[r2SCAN meta-GGA] Hg₃TeS₂ (No. 9), (010) slab (remark: on (010), next to Hg and S): activation barrier Ea for dissociative adsorption of H₂(g) calculated with the r2SCAN functional = 1.029 eV, H₂ dissociated-state energy with the fragments next to each other (r2SCAN meta-GGA) = 0.47 eV, energy of the H₂ dissociation transition state with the r2SCAN functional = 1.03 eV